{"compound": "AlCaIr2Nb", "space_group": "#22", "method": "PBEsol+SOC", "volume of the unit cell (Z = 4) [Å³]": 378.3, "volume per atom [Å³]": 18.92}
{"compound": "O4SnZr", "space_group": "#7", "method": "DFT (PBEsol)", "volume of the unit cell (Z = 2) [Å³]": 141.0}
{"compound": "thallium gallium disulfide", "space_group": "#140", "method": "PET-OMAD-S (machine-learned potential)", "volume of the unit cell [Å³]": 366.8, "number of formula units Z": 4, "volume per atom [Å³]": 22.92}
{"compound": "PbSb2Te4", "space_group": "I-4m2", "method": "DFT (PBEsol)", "volume of the unit cell (14 atoms) [Å³]": 466.3, "volume per atom [Å³]": 33.31}
{"compound": "ordered Sn0.125Si0.375Ge0.5", "space_group": "#38", "method": "DFT-LDA", "volume of the unit cell (16 atoms) [Å³]": 363.5, "volume per atom [Å³]": 22.72}
{"compound": "AgBaMg2Si", "space_group": "#107", "method": "PET-OMat-S (machine-learned potential)", "volume of the unit cell [Å³]": 255.8, "number of atoms in the cell": 10, "volume per atom [Å³]": 25.58}
{"compound": "ordered Mo0.5W0.5O3", "space_group": "#2", "method": "HISS", "volume of the unit cell [Å³]": 216.3, "number of atoms in the cell": 16, "volume per atom [Å³]": 13.52}
{"compound": "C4H10DyN3O12", "space_group": "#2", "method": "r²SCAN+rVV10", "volume of the unit cell (60 atoms) [Å³]": 564.0}
{"compound": "In3MoNi12", "space_group": "#123", "method": "r2SCAN meta-GGA", "volume of the unit cell (16 atoms) [Å³]": 197.3, "volume per atom [Å³]": 12.33}
{"compound": "LiNaO", "space_group": "#194", "method": "MACE-MPA-0 (machine-learned potential)", "volume of the unit cell [Å³]": 66.11, "number of formula units Z": 2, "volume per atom [Å³]": 11.02}
{"compound": "In3Al2P4Bi", "space_group": "R3m", "method": "WC", "volume of the unit cell (hexagonal axes) [Å³]": 780.4, "number of atoms in the cell": 30}
{"compound": "AlFe4GaZr4", "space_group": "#12", "method": "SevenNet-l3i5 (machine-learned potential)", "volume of the unit cell [Å³]": 323.6, "number of formula units Z": 2}
{"compound": "O6Si2Ti", "space_group": "#164", "method": "SevenNet-0 (machine-learned potential)", "volume of the unit cell (Z = 1) [Å³]": 76.31}
{"compound": "CaNi2O4", "space_group": "P2/c", "method": "PBE+U", "volume of the unit cell [Å³]": 321.2, "number of formula units Z": 4}
{"compound": "BiLa3O4", "space_group": "#123", "method": "r2SCAN meta-GGA", "volume of the unit cell [Å³]": 178.7, "number of formula units Z": 1, "volume per atom [Å³]": 22.34}
{"compound": "Sc3MgPtP5", "space_group": "R3m", "method": "r²SCAN+rVV10", "volume of the unit cell (hexagonal axes, Z = 3) [Å³]": 547.8}
{"compound": "Ca3Zn2P2H4", "space_group": "I4/mmm", "method": "DFT (PBE)", "volume of the unit cell [Å³]": 337.5, "number of formula units Z": 2}
{"compound": "ordered ZnSe0.25S0.75", "space_group": "#215", "method": "r2SCAN meta-GGA", "volume of the unit cell (8 atoms) [Å³]": 162.6}
{"compound": "Ga2Hf2Mo", "space_group": "#127", "method": "r2SCAN meta-GGA", "volume of the unit cell [Å³]": 174.8, "number of atoms in the cell": 10, "volume per atom [Å³]": 17.48}
{"compound": "zinc-blende cadmium selenide", "space_group": "#216", "method": "DFT (PBEsol)", "volume of the unit cell (8 atoms) [Å³]": 224.0}
{"compound": "B6CaCl2N6", "space_group": "#143", "method": "r²SCAN+rVV10", "volume of the unit cell (15 atoms) [Å³]": 200.7}
{"compound": "C4Ge2Si5Zr", "space_group": "#25", "method": "DFT (PBE)", "volume of the unit cell [Å³]": 175.2, "number of formula units Z": 1}
{"compound": "SiZn2", "space_group": "#225", "method": "AM05", "volume of the unit cell (12 atoms) [Å³]": 196.7}
{"compound": "ordered Zr0.5Ti0.5", "space_group": "#187", "method": "r2SCAN meta-GGA", "volume of the unit cell (2 atoms) [Å³]": 40.98, "volume per atom [Å³]": 20.49}